HSE run on Ti2Pd3 (space group C2/m), Al substituting for Pd (next to 7 Pd and 5 Ti), 1 in 18 finished: substitution energy E_sub = 0.22 eV
MACE-MPA-0 (machine-learned potential) run on CuAg2Li3 (space group Amm2), -2% (001) biaxial strain finished: energy difference ΔE with respect to the unstrained lattice = 2.751 meV/atom, average in-plane stress (tensile positive) = -1.434 GPa
PBEsol + spin-orbit coupling run on SnHgSr (space group P63mc) finished: superconducting critical temperature T_c at μ* = 0.10 = 0.00 K, superconducting critical temperature T_c at μ* = 0.16 = 0.00 K
HSE run on InAgS2 (space group I-42d) finished: computed band-gap energy with spin-orbit effects included = 1.46 eV [experiment: band gap 1.9 eV (chalcopyrite, direct, at unspecified low temperature, electroreflectance)]